DFT results

- hexagonal BaRh (P63/mmc): r²SCAN+rVV10 energy above the hull (EAH) 11 meV atom⁻¹, E_coh per atom 4.20 eV per atom, N(EF) 1.10 per eV per atom, band-structure Sommerfeld coefficient γ_band 5.16 mJ/(mol K²), ρ 5.66 g/cc
- orthorhombic InCo2AsP (Fmm2): PBEsol+DMFT Sommerfeld coefficient γ 8.470 mJ/(mol K²)
- orthorhombic dicalcium stannate (Ca2SnO4) (Pbam): r²SCAN, harmonic, at constant volume isochoric heat capacity at 298 K from r2SCAN harmonic lattice dynamics 138.6 J/(mol K)
- orthorhombic Sr2Zn3 (Cmcm): r²SCAN energy above the hull (EAH) 2 meV atom⁻¹, E_coh per atom 1.83 eV per atom, N(EF) 0.81 per eV per atom, band-structure Sommerfeld coefficient γ_band 9.55 mJ/(mol K²), ρ 4.45 g/cc